DFT results

With r2SCAN, we obtain for Sr₂IrAuC in P4/mmm a colour parameter L* of 75, a redness (a*) of -2, a CIE b* of 9 and a C* of 9.
Calculations on ordered LaNiIn₀.₅Al₀.₅ in Cm with r2SCAN yield a colour parameter L* of 77, a redness (a*) of 1, a CIE b* of 0.00 and a C* of 1.
Calculations on Ca3Pd4Si4 in Immm with r2SCAN yield a colour parameter L* of 80, a redness (a*) of -2, a CIE b* of 5 and a C* of 5.
With r2SCAN, we obtain for Mn₃FeN₄ in I4̄2m a colour parameter L* of 75, a redness (a*) of -6, a CIE b* of -2 and a C* of 7.
Calculations on La₃SiN in Pnma with r2SCAN+rVV10 yield a colour parameter L* of 74, a redness (a*) of -2, a CIE b* of 5 and a C* of 5.
With r2SCAN, we obtain for Nb₃VW₄ in P4/mmm a colour parameter L* of 80, a redness (a*) of 1, a CIE b* of 1 and a C* of 1.
With r2SCAN, we obtain for Pt₆Bi₂P in C2/m a colour parameter L* of 80, a redness (a*) of 0.00, a CIE b* of 0.00 and a C* of 0.00.
With r2SCAN+rVV10, we obtain for Ba₅P₉ in Fdd2 a colour parameter L* of 62, a redness (a*) of -4, a CIE b* of -3 and a C* of 5.